We ran HSE06 on Si4CSn2Ge (P-4m2) (remark: doubtful: it includes the strain energy of another functional's geometry) and found that its formation energy referenced to the P-4m2 phases of Si4CGe3 and Si4CSn3 is 28.39 meV/atom.